Computed values

* Si₆₄F (P4̄3m): DFT (r2SCAN) E_hull 49 meV atom⁻¹, cohesive energy Ec 4.63 eV/atom, DOS at the Fermi level 0.10 per eV per atom, γ_band 15.6 mJ/(mol K²), theoretical density 2.33 g/cm^3
* MnIF₂ (C2/m): r²SCAN+U+rVV10 E_hull 158 meV atom⁻¹, DOS at the Fermi level 0.17 per eV per atom, γ_band 1.60 mJ/(mol K²), theoretical density 4.79 g/cm^3, formation enthalpy with spin-orbit coupling -2.054 eV/atom
* Ti (Fmmm): DFT (r2SCAN) E_hull 81 meV atom⁻¹, cohesive energy Ec 4.61 eV/atom, DOS at the Fermi level 1.12 per eV per atom, γ_band 2.63 mJ/(mol K²), theoretical density 4.51 g/cm^3; vs observed: Ti (P63/mmc): cohesive energy 4.85 eV per atom (0 K), Sommerfeld coefficient 3.32 mJ/(mol K²) (normal state, low-temperature specific heat); Ti (α, hexagonal, P63/mmc): density 4.5 g/cm³
* La₂Pt₃AlGe₄ (P4̄m2): DFT (r2SCAN) E_hull 59 meV atom⁻¹, cohesive energy Ec 5.37 eV/atom, DOS at the Fermi level 0.34 per eV per atom, γ_band 7.9 mJ/(mol K²), theoretical density 10.02 g/cm^3, formation enthalpy with spin-orbit coupling -0.961 eV/atom
* La₂Au₂Zn₁₅ (R3̄m): DFT (r2SCAN) E_hull 13 meV atom⁻¹, cohesive energy Ec 2.27 eV/atom, DOS at the Fermi level 0.34 per eV per atom, γ_band 15.2 mJ/(mol K²), theoretical density 8.68 g/cm^3, formation enthalpy with spin-orbit coupling -0.343 eV/atom
* Sr₂Pt₃AgAl₄ (P4̄m2): DFT (r2SCAN) E_hull 42 meV atom⁻¹, cohesive energy Ec 4.66 eV/atom, DOS at the Fermi level 0.52 per eV per atom, γ_band 12.2 mJ/(mol K²), theoretical density 8.03 g/cm^3, formation enthalpy with spin-orbit coupling -0.859 eV/atom
* La₁₂In₃Sn (P4/mmm): DFT (r2SCAN) E_hull 3 meV atom⁻¹, cohesive energy Ec 4.03 eV/atom, DOS at the Fermi level 1.18 per eV per atom, γ_band 44.6 mJ/(mol K²), theoretical density 6.77 g/cm^3, formation enthalpy with spin-orbit coupling -0.430 eV/atom
* Mg5Cu (C2/m): DFT (r2SCAN) E_hull 52 meV atom⁻¹, cohesive energy Ec 2.07 eV/atom, DOS at the Fermi level 0.34 per eV per atom, γ_band 4.74 mJ/(mol K²), theoretical density 2.56 g/cm^3